DFT results

## monoclinic Ag1 Nb2 Te4 (space group #6)
r2SCAN+rVV10 results
mass per unit volume: 7.37 g/cm^3
decomposition energy (negative if stable): 21 meV per atom
cohesive energy per atom: 4.27 eV/atom
DOS(E$_{F}$): 0.43 per eV per atom

## L12 TaRh$_{3}$ (space group #221)
r2SCAN results
mass per unit volume: 14.10 g/cm^3
decomposition energy (negative if stable): -104 meV per atom
cohesive energy per atom: 6.72 eV/atom
DOS(E$_{F}$): 0.47 per eV per atom

## monoclinic Cr2 Se4 Ti1 (space group #12)
r2SCAN results
mass per unit volume: 5.46 g/cm^3
decomposition energy (negative if stable): -3 meV per atom
cohesive energy per atom: 4.12 eV/atom
DOS(E$_{F}$): 0.11 per eV per atom

## ZrNiGe2 (space group Cmcm)
r2SCAN results
mass per unit volume: 7.67 g/cm^3
decomposition energy (negative if stable): 156 meV per atom
cohesive energy per atom: 5.01 eV/atom
DOS(E$_{F}$): 0.29 per eV per atom

## cubic F6 Pt1 Rb2 (space group #225)
HSE06 results
mass per unit volume: 4.772 g/cm^3
avg. NN distance r$_{NN}$: 2.198 Å
lattice parameter along the a axis: 8.742 Å
F-site bond distance averaged over the first neighbor shell: 1.941 Å

## monoclinic Ca1 Cu2 S1 Si1 Te3 (space group #8)
r2SCAN+rVV10 results
mass per unit volume: 4.92 g/cm^3
decomposition energy (negative if stable): 118 meV per atom
cohesive energy per atom: 3.81 eV/atom

## amorphous Si48Te52
r2SCAN+rVV10 results
remark: a learned potential made the glass
dens.: 4.10 g/cm^3

## triclinic ordered AlTe$_{0.5}$S$_{2.5}$ (space group #1)
r2SCAN+rVV10 results
mass per unit volume: 2.90 g/cm^3
decomposition energy (negative if stable): 48 meV per atom
cohesive energy per atom: 3.91 eV/atom

## non-crystalline Hf-Zr-Ti-O (cation ratio Hf:Zr:Ti = 53:34:13)
r2SCAN+rVV10 results
remark: a learned potential made the glass
mass density ρ$_{m}$: 7.390 g/cm^3
Young's modulus E: 131.755 GPa
cation coordination number (mean): 6.310
bond length (mean): 2.095 Å
ΔE$_{form}$: -3.644 eV/atom

## rhombohedral Mn4 Ta1 Zr1 (space group #160)
r2SCAN results
mass per unit volume: 8.84 g/cm^3

## MgZr2ScRu2 (space group P4/mmm)
r2SCAN results
mass per unit volume: 6.703 g/cm^3
avg. NN distance r$_{NN}$: 2.827 Å

## rhombohedral C1 Fe3 Ga1 (space group #166)
r2SCAN results
mass per unit volume: 7.34 g/cm^3
decomposition energy (negative if stable): 134 meV per atom
cohesive energy per atom: 4.86 eV/atom
DOS(E$_{F}$): 0.45 per eV per atom

## tetragonal Bi2 Ca1 Cr2 (space group #139)
r2SCAN results
mass per unit volume: 7.16 g/cm^3
decomposition energy (negative if stable): 227 meV per atom
cohesive energy per atom: 2.87 eV/atom
DOS(E$_{F}$): 0.48 per eV per atom

## trigonal Al3 As3 Mg1 Te1 (space group #156)
r2SCAN+rVV10 results
mass per unit volume: 4.02 g/cm^3
decomposition energy (negative if stable): 97 meV per atom
cohesive energy per atom: 3.71 eV/atom

## monoclinic Al1 S3 Sr2 (space group #4)
r2SCAN results
mass per unit volume: 3.12 g/cm^3
cohesive energy per atom: 4.60 eV/atom

## jagüéite (Cu$_{2}$Pd$_{3}$Se$_{4}$)
r2SCAN results
mass per unit volume: 7.91 g/cm^3
decomposition energy (negative if stable): 26 meV per atom
cohesive energy per atom: 3.64 eV/atom
DOS(E$_{F}$): 0.15 per eV per atom
experiment: density = 8.02 g/cm³ (jagueite, natural, slightly Ag-bearing, X-ray density)

## tetragonal Bi1 Nb1 O4 (space group #88)
r2SCAN results
remark: elastically unstable
mass per unit volume: 7.56 g/cm^3
experiment: Bi1 Nb1 O4 (phase not stated): density = 7.297 g/cm³ (from XRD lattice parameters)

## ZnGaAl3 (space group P21/m)
r2SCAN results
remark: elastically unstable
mass per unit volume: 4.38 g/cm^3

## tetragonal Ge1 O4 Th1 (space group #141)
r2SCAN results
mass per unit volume: 7.09 g/cm^3
decomposition energy (negative if stable): -9 meV per atom
cohesive energy per atom: 6.55 eV/atom
experiment: density = 7.08 g/cm³ (zircon (β), directly measured density)

## hexagonal Ag1 Ba1 Sn1 (space group #187)
PBEsol results
mass per unit volume: 6.792 g/cm^3
avg. NN distance r$_{NN}$: 3.091 Å
lattice parameter along the a axis: 4.961 Å
c lattice constant: 4.174 Å
average distance from the Ag site to its 3 nearest neighbors: 2.864 Å

## In2TaO5 (space group P1)
r2SCAN results
mass per unit volume: 7.38 g/cm^3
decomposition energy (negative if stable): 52 meV per atom
cohesive energy per atom: 5.68 eV/atom

## monoclinic O12 Ru2 Sc1 Sr6 (space group #12)
r2SCAN results
mass per unit volume: 5.42 g/cm^3

## orthorhombic Ba1 Ca1 Cu1 (space group #63)
r2SCAN results
mass per unit volume: 3.63 g/cm^3

## amorphous Sb17Sn5Se78
r2SCAN+rVV10 results
remark: a learned potential made the glass
dens.: 4.79 g/cm^3